Computed values

At the HSE06 + SOC level, Ag₅(PO₄)Se (space group P4/nmm) shows a Seebeck coefficient S of the undoped material at 900 K of -178 μV K⁻¹.

According to r²SCAN + SOC, Ca₃W₂N₆ (space group I4/mmm) (remark: The undoped crystal's own electrons and holes change the coefficient by 10 μV/K or more up to 10²¹ per cm³ at 300 K, up to 10²¹ at 600 K and up to 10²¹ at 900 K, and the second set's often at heavier doping and lower temperature too. Those values hang on the overlap, and on giving electrons and holes the same relaxation time. r2SCAN can close a real gap. HSE06 gives these bands no gap) has an a-axis Seebeck coefficient αa (undoped, T = 300 K) of 3 μV K⁻¹, an a-axis Seebeck coefficient αa (undoped, T = 600 K) of 5 μV K⁻¹, an a-axis Seebeck coefficient αa (undoped, T = 900 K) of 5 μV K⁻¹ and a Seebeck coefficient Sc of the undoped material at 900 K of -43 μV K⁻¹.

According to r²SCAN + SOC, Ag₄Bi₃InS₈ (space group R3̄m) (remark: The undoped crystal's own electrons and holes change the coefficient by 10 μV/K or more up to 10²⁰ per cm³ at 300 K, up to 10²¹ at 600 K and up to 10²¹ at 900 K, and the second set's often at heavier doping and lower temperature too. Those values hang on the overlap, and on giving electrons and holes the same relaxation time. r2SCAN can close a real gap. HSE06 gives these bands a gap of 0.06 eV) has an a-axis Seebeck coefficient αa (undoped, T = 300 K) of 41 μV K⁻¹, an a-axis Seebeck coefficient αa (undoped, T = 600 K) of 49 μV K⁻¹, an a-axis Seebeck coefficient αa (undoped, T = 900 K) of 51 μV K⁻¹, a Seebeck coefficient Sc of the undoped material at 300 K of 41 μV K⁻¹, a Seebeck coefficient Sc of the undoped material at 600 K of 52 μV K⁻¹ and a Seebeck coefficient Sc of the undoped material at 900 K of 53 μV K⁻¹.

At the DFT-HSE06 level, NdPt₃B (space group P4mm) shows a Seebeck coefficient S of the undoped material at 300 K of 0 μV K⁻¹, a Seebeck coefficient S of the undoped material at 600 K of 1 μV K⁻¹ and a Seebeck coefficient S of the undoped material at 900 K of 1 μV K⁻¹.

At the r²SCAN + SOC level, CdIn₂SiAs₄ (space group I4̄2m) (remark: The undoped crystal's own electrons and holes change the coefficient by 10 μV/K or more up to 10¹⁹ per cm³ at 900 K, and the second set's often at heavier doping and lower temperature too. Those values hang on the gap, and on giving electrons and holes the same relaxation time. r2SCAN usually makes a gap too narrow. HSE06 gives these bands a gap of 0.94 eV) shows an a-axis Seebeck coefficient αa (undoped, T = 600 K) of -397 μV K⁻¹, an a-axis Seebeck coefficient αa (undoped, T = 900 K) of -259 μV K⁻¹, a Seebeck coefficient Sc of the undoped material at 600 K of -368 μV K⁻¹ and a Seebeck coefficient Sc of the undoped material at 900 K of -230 μV K⁻¹.

According to r²SCAN + SOC, Ag₃GeF₇ (space group Cm) (remark: The undoped crystal's own electrons and holes change the coefficient by 10 μV/K or more up to 10¹⁹ per cm³ at 900 K, and the second set's often at heavier doping and lower temperature too. Those values hang on the gap, and on giving electrons and holes the same relaxation time. r2SCAN usually makes a gap too narrow. HSE06 gives these bands a gap of 2.51 eV; The holes are so heavy that they may hop rather than move in bands, which the calculation assumes) has a Seebeck coefficient S of the undoped material at 900 K of -616 μV K⁻¹.

According to HSE06 + SOC, Cu₂MgSnS₄ (space group I4̄2m) has an a-axis Seebeck coefficient αa (undoped, T = 900 K) of -419 μV K⁻¹ and a Seebeck coefficient Sc of the undoped material at 900 K of -493 μV K⁻¹.

According to r²SCAN + SOC, YSe2 (space group P21/c) (remark: The undoped crystal's own electrons and holes change the coefficient by 10 μV/K or more up to 10¹⁹ per cm³ at 600 K and up to 10¹⁹ at 900 K, and the second set's often at heavier doping and lower temperature too. Those values hang on the gap, and on giving electrons and holes the same relaxation time. r2SCAN usually makes a gap too narrow. HSE06 gives these bands a gap of 0.54 eV) has a Seebeck coefficient S of the undoped material in its most conductive direction at 300 K of 468 μV K⁻¹, a Seebeck coefficient S of the undoped material in its most conductive direction at 600 K of 308 μV K⁻¹, a Seebeck coefficient S of the undoped material in its most conductive direction at 900 K of 262 μV K⁻¹, an intrinsic Seebeck coefficient along the second most conductive axis at 300 K of 290 μV K⁻¹, an intrinsic Seebeck coefficient along the second most conductive axis at 600 K of 191 μV K⁻¹ and an intrinsic Seebeck coefficient along the second most conductive axis at 900 K of 154 μV K⁻¹.

According to r²SCAN + SOC, ZrTi₂Ni₂Pd₂As₄ (space group Pm) (remark: The undoped crystal's own electrons and holes change the coefficient by 10 μV/K or more up to 10²⁰ per cm³ at 300 K, up to 10²¹ at 600 K and up to 10²¹ at 900 K, and the second set's often at heavier doping and lower temperature too. Those values, of which some even have their sign reversed, hang on the overlap, and on giving electrons and holes the same relaxation time. r2SCAN can close a real gap. HSE06 gives these bands no gap) has a 300 K undoped thermopower along the axis of third-highest σ of -4 μV K⁻¹, a 600 K undoped thermopower along the axis of third-highest σ of -42 μV K⁻¹ and a 900 K undoped thermopower along the axis of third-highest σ of -67 μV K⁻¹.

At the HSE06 + SOC level, Ag₃Bi₃SnSe₈ (space group R3̄m) shows an a-axis Seebeck coefficient αa (undoped, T = 300 K) of 79 μV K⁻¹, an a-axis Seebeck coefficient αa (undoped, T = 600 K) of 26 μV K⁻¹, an a-axis Seebeck coefficient αa (undoped, T = 900 K) of 38 μV K⁻¹, a Seebeck coefficient Sc of the undoped material at 300 K of 606 μV K⁻¹, a Seebeck coefficient Sc of the undoped material at 600 K of 326 μV K⁻¹ and a Seebeck coefficient Sc of the undoped material at 900 K of 232 μV K⁻¹.

At the r²SCAN + SOC level, AuInTe₂ (space group I4̄2m) shows a Seebeck coefficient S of the undoped material at 900 K of -403 μV K⁻¹.

At the HSE06 + SOC level, BiAs₃S₆ (space group P2₁/m) shows a Seebeck coefficient S of the undoped material in its most conductive direction at 600 K of -578 μV K⁻¹, a Seebeck coefficient S of the undoped material in its most conductive direction at 900 K of -412 μV K⁻¹, an intrinsic Seebeck coefficient along the second most conductive axis at 600 K of -374 μV K⁻¹, an intrinsic Seebeck coefficient along the second most conductive axis at 900 K of -212 μV K⁻¹, a 600 K undoped thermopower along the axis of third-highest σ of 524 μV K⁻¹ and a 900 K undoped thermopower along the axis of third-highest σ of 370 μV K⁻¹.

At the HSE06 + SOC level, Hg₂CdTeSe₂ (space group Cmc2₁) shows a Seebeck coefficient Sc of the undoped material at 300 K of -449 μV K⁻¹, a Seebeck coefficient Sc of the undoped material at 600 K of -225 μV K⁻¹ and a Seebeck coefficient Sc of the undoped material at 900 K of -164 μV K⁻¹.

At the r²SCAN + SOC level, Hf₃ZrS₈ (space group R3̄m) (remark: The undoped crystal's own electrons and holes change the coefficient by 10 μV/K or more up to 10¹⁸ per cm³ at 900 K, and the second set's often at heavier doping and lower temperature too. Those values hang on the gap, and on giving electrons and holes the same relaxation time. r2SCAN usually makes a gap too narrow. HSE06 gives these bands a gap of 1.69 eV) shows a Seebeck coefficient S of the undoped material at 600 K of -243 μV K⁻¹ and a Seebeck coefficient S of the undoped material at 900 K of -162 μV K⁻¹.

At the r²SCAN + SOC level, CuIn4SbS8 (space group R3m) (remark: The undoped crystal's own electrons and holes change the coefficient by 10 μV/K or more up to 10²⁰ per cm³ at 300 K, up to 10²⁰ at 600 K and up to 10²¹ at 900 K, and the second set's often at heavier doping and lower temperature too. Those values, of which some even have their sign reversed, hang on the gap, and on giving electrons and holes the same relaxation time. r2SCAN usually makes a gap too narrow. HSE06 gives these bands a gap of 0.36 eV) shows an a-axis Seebeck coefficient αa (undoped, T = 300 K) of -30 μV K⁻¹, an a-axis Seebeck coefficient αa (undoped, T = 600 K) of -37 μV K⁻¹, an a-axis Seebeck coefficient αa (undoped, T = 900 K) of -45 μV K⁻¹, a Seebeck coefficient Sc of the undoped material at 300 K of -37 μV K⁻¹, a Seebeck coefficient Sc of the undoped material at 600 K of -46 μV K⁻¹ and a Seebeck coefficient Sc of the undoped material at 900 K of -56 μV K⁻¹.

At the r²SCAN + SOC level, NaCuSe (space group P4/nmm) (remark: The undoped crystal's own electrons and holes change the coefficient by 10 μV/K or more up to 10¹⁸ per cm³ at 600 K and up to 10¹⁹ at 900 K, and the second set's often at heavier doping and lower temperature too. Those values, of which some even have their sign reversed, hang on the gap, and on giving electrons and holes the same relaxation time. r2SCAN usually makes a gap too narrow. HSE06 gives these bands a gap of 1.16 eV) shows a Seebeck coefficient S of the undoped material at 300 K of -644 μV K⁻¹, a Seebeck coefficient S of the undoped material at 600 K of -318 μV K⁻¹ and a Seebeck coefficient S of the undoped material at 900 K of -213 μV K⁻¹.